First-principles data

GdCo4ZnSi3 in P4/mmm | DFT-r2SCAN | magnetic moment per formula unit: 0.00 μB
Zr2Zn in I4/mcm | DFT-r2SCAN | magnetic moment: 0.00 μB per formula unit
Ga<sub>2</sub>Pt<sub>9</sub>V in P4/mmm | DFT-r2SCAN | total magnetic moment: 0.92 μB per formula unit
Zn2AuInSn2Te8 in P-4 | DFT-r2SCAN | total spin moment: 0.00 μB/formula unit
CrO<sub>2</sub>·H<sub>2</sub>O in P1 | DFT-r2SCAN | total spin moment per formula unit: 0.00 μB
GaFeMn<sub>2</sub> in P4/mmm | DFT-HSE06 (remark: other calculations of this phase find no net moment) | magnetic moment per formula unit: 9.56 μB
Mn<sub>2</sub>AgTe<sub>4</sub> in Fd-3m | DFT-PBE | total magnetic moment: 6.99 μB/formula unit
W<sub>2</sub>YTlO<sub>8</sub> in C2/c | DFT-r2SCAN | magnetic moment: 0.00 μB per formula unit
GaNi<sub>6</sub>Ge<sub>2</sub>Sb in Pmc2<sub>1</sub> | DFT-r2SCAN | magnetic moment: 0.00 μB/formula unit
Ti3W in Fm-3m | DFT-r2SCAN | total magnetic moment: 2.17 μB per formula unit
Ru<sub>2</sub>ZnO<sub>5</sub> in Cc | DFT-r2SCAN | magnetic moment per formula unit: 0.00 μB
hausmannite (Mn<sub>3</sub>O<sub>4</sub>) | PBE0 (remark: in its own antiferromagnetic order) | magnetic moment: 0.00 μB/formula unit
GaMnLa<sub>3</sub>Se<sub>7</sub> in P6<sub>3</sub> | r²SCAN+rVV10 | net magnetic moment: 0.00 μB per formula unit
Tl<sub>4</sub>Pd<sub>8</sub>PtNi<sub>3</sub> in I4/mmm | SOGGA (remark: another spin order may be lower) | total spin moment: 2.04 μB per formula unit
Sr3Ru2O7 in I4/mmm | DFT-r2SCAN | total spin moment: 4.06 μB per formula unit
ScGe in Pnma | DFT-r2SCAN | total magnetic moment per formula unit: 0.00 μB